Computed values

formula & space group & functional & result \\
\hline
triclinic Ni$_{6}$Pt$_{5}$ & P1, triclinic & r²SCAN & energy above hull 31 meV/atom; cohesive energy 5.21 eV/atom; states at Fermi level 0.73 per eV per atom; unenhanced Sommerfeld coefficient 18.9 mJ/(mol K²); density 15.39 g/cm³; formation energy with spin-orbit coupling -0.086 eV/atom \\
monoclinic La$_{8}$RuGe$_{2}$ & C2/m, monoclinic & r²SCAN & energy above hull 94 meV/atom; cohesive energy 4.57 eV/atom; states at Fermi level 0.92 per eV per atom; unenhanced Sommerfeld coefficient 23.9 mJ/(mol K²); density 6.53 g/cm³ \\
trigonal TiVCP & P$\bar{3}$m1, trigonal & r²SCAN & energy above hull 0.0 meV/atom; cohesive energy 6.06 eV/atom; states at Fermi level 0.26 per eV per atom; unenhanced Sommerfeld coefficient 2.48 mJ/(mol K²); density 5.01 g/cm³ \\
monoclinic Sr$_{2}$Ca$_{3}$Zn$_{2}$ & C2/m, monoclinic & r²SCAN & energy above hull 31 meV/atom; cohesive energy 1.94 eV/atom; states at Fermi level 0.73 per eV per atom; unenhanced Sommerfeld coefficient 12.11 mJ/(mol K²); density 2.77 g/cm³ \\
tetragonal Ni$_{7}$InAs$_{2}$ & I4/mmm, tetragonal & r²SCAN & energy above hull 23 meV/atom; cohesive energy 4.24 eV/atom; states at Fermi level 0.53 per eV per atom; unenhanced Sommerfeld coefficient 12.4 mJ/(mol K²); density 8.66 g/cm³ \\
monoclinic PtAgAu$_{3}$ & C2/c, monoclinic & r²SCAN & energy above hull 26 meV/atom; cohesive energy 3.79 eV/atom; states at Fermi level 0.28 per eV per atom; unenhanced Sommerfeld coefficient 3.35 mJ/(mol K²); density 17.51 g/cm³; formation energy with spin-orbit coupling -0.018 eV/atom \\
monoclinic Sn$_{6}$TeSe$_{2}$S$_{3}$ & C2/m, monoclinic & r2SCAN+rVV10 & energy above hull 65 meV/atom; cohesive energy 3.56 eV/atom; states at Fermi level 0.03 per eV per atom; unenhanced Sommerfeld coefficient 1.0 mJ/(mol K²); density 5.66 g/cm³; formation energy with spin-orbit coupling -0.392 eV/atom \\
orthorhombic La$_{3}$Mg$_{4}$Zn$_{4}$ & Immm, orthorhombic & r²SCAN & energy above hull 55 meV/atom; cohesive energy 2.47 eV/atom; states at Fermi level 0.88 per eV per atom; unenhanced Sommerfeld coefficient 22.8 mJ/(mol K²); density 4.86 g/cm³ \\
monoclinic CuS$_{2}$BrO$_{8}$ & C2/m, monoclinic & r2SCAN+rVV10 & energy above hull 86 meV/atom; cohesive energy 3.84 eV/atom; states at Fermi level 0.26 per eV per atom; unenhanced Sommerfeld coefficient 7.4 mJ/(mol K²); density 3.15 g/cm³ \\
rhombohedral Ba$_{2}$Zn$_{15}$Ga$_{2}$ & R$\bar{3}$m, rhombohedral & r²SCAN & energy above hull 93 meV/atom; cohesive energy 1.85 eV/atom; states at Fermi level 0.17 per eV per atom; unenhanced Sommerfeld coefficient 7.6 mJ/(mol K²); density 6.94 g/cm³ \\
Pd3Au4In & Immm & r²SCAN & energy above hull 15 meV/atom; cohesive energy 3.82 eV/atom; states at Fermi level 0.37 per eV per atom; unenhanced Sommerfeld coefficient 6.88 mJ/(mol K²); density 15.15 g/cm³; formation energy with spin-orbit coupling -0.275 eV/atom \\
tetragonal Pd$_{2}$PtAu$_{9}$ & P4/mmm, tetragonal & r²SCAN & energy above hull 16 meV/atom; cohesive energy 3.77 eV/atom; states at Fermi level 0.33 per eV per atom; unenhanced Sommerfeld coefficient 9.4 mJ/(mol K²); density 17.89 g/cm³; formation energy with spin-orbit coupling -0.051 eV/atom \\
orthorhombic Hf$_{6}$NbZn$_{5}$ & Immm, orthorhombic & r²SCAN & energy above hull 23 meV/atom; cohesive energy 4.52 eV/atom; states at Fermi level 0.77 per eV per atom; unenhanced Sommerfeld coefficient 21.8 mJ/(mol K²); density 11.36 g/cm³; formation energy with spin-orbit coupling -0.193 eV/atom \\
tetragonal Ba$_{6}$MgAl & I4/mmm, tetragonal & r²SCAN & energy above hull 24 meV/atom; cohesive energy 2.25 eV/atom; states at Fermi level 0.58 per eV per atom; unenhanced Sommerfeld coefficient 10.96 mJ/(mol K²); density 3.44 g/cm³ \\
hexagonal ScMnGe & P$\bar{6}$2m, hexagonal & r²SCAN & energy above hull 0.0 meV/atom; cohesive energy 4.39 eV/atom; states at Fermi level 0.61 per eV per atom; unenhanced Sommerfeld coefficient 4.35 mJ/(mol K²); density 5.53 g/cm³ \\
orthorhombic Zr$_{2}$CuAl & Amm2, orthorhombic & r²SCAN & energy above hull 83 meV/atom; cohesive energy 5.01 eV/atom; states at Fermi level 1.05 per eV per atom; unenhanced Sommerfeld coefficient 9.88 mJ/(mol K²); density 6.07 g/cm³ \\